DFT results

WMoO6 (space group Amm2) by r²SCAN with spin–orbit coupling => undoped conductivity σ along lattice vector a divided by scattering time τ at 900 K 0.00059 ×10¹⁸ per Ω m s, ratio of b-axis electrical conductivity to relaxation time at 900 K without doping 0.00022 ×10¹⁸ per Ω m s, intrinsic σ/τ along c at 900 K 0.00023 ×10¹⁸ per Ω m s